Simulation summary

With HSE06, we obtain for the SrCa2Bi2(0001) surface in P-3m1 (Ca termination above Bi, from the bulk band edges) a surface IP of 3.17 eV.
With r2SCAN, we obtain for Ca2AgIn in Pmma an Im ε_inter at ħω = 0.5 eV of 42, an Im ε_inter at ħω = 0.75 eV of 21, an Im ε_inter at ħω = 1 eV of 23, an Im ε_inter at ħω = 1.25 eV of 15, an Im ε_inter at ħω = 1.5 eV of 9.8 and an Im ε_inter at ħω = 2 eV of 7.2.